Cu2HgSiSe3S (space group Cm, #8); r²SCAN with HSE06 band edges; Fermi-level limit for hole doping measured upward from the top of the valence band 0.08 eV; n-type pinning energy below the conduction band minimum 0.29 eV
Sr3Ga2P4 (space group C2/c); r²SCAN with HSE06 band edges; Fermi-level limit for hole doping measured upward from the top of the valence band -0.19 eV; n-type pinning energy below the conduction band minimum 0.10 eV
AgMg2AlTe4 (space group I-42m, #121); r²SCAN+rVV10 with HSE06 band edges; Fermi-level limit for hole doping measured upward from the top of the valence band 0.62 eV; n-type pinning energy below the conduction band minimum 1.09 eV
RbNaS (space group P4/nmm, #129); r²SCAN+rVV10 with HSE06 band edges (remark: only lower bounds); Fermi-level limit for hole doping measured upward from the top of the valence band -0.16 eV; n-type pinning energy below the conduction band minimum -0.23 eV